{"compound": "GaCoFeNb", "space_group": "F-43m, no. 216", "method": "r2SCAN meta-GGA", "log-log slope of magnetic moment versus volume": 2.15, "B [GPa]": 176}